According to DFT (r2SCAN), SrSb (P63/mmc) has a cell volume V of 299.8 Å³ and a number of formula units Z of 4.
At the DFT (PBE) level, CrCuAs (P-62m) (remark: not the ground state) shows a cell volume V of 137.0 Å³ and a number of atoms in the cell of 9.
According to mBEEF, Zr3Hf3Ge2P (No. 189) has a cell volume V (Z = 1) of 169.2 Å³ and a volume per atom of 18.80 Å³.
According to r2SCAN+D3(BJ), RbAlTe2 (C2/c) has a cell volume V (Z = 4) of 603.6 Å³ and a volume per atom of 37.73 Å³.